Calculated properties

| Formula | Symmetry | System | Functional | Formation energy with Fermi level in mid gap [eV] |
|---|---|---|---|---|
| CuAuIn<sub>2</sub>S<sub>4</sub> | Fmm2 | point defect F<sub>S</sub>, site 8d at 0.22 0 0.86, in the growth that favours it most | r2SCAN with HSE06 band edges | 0.86 |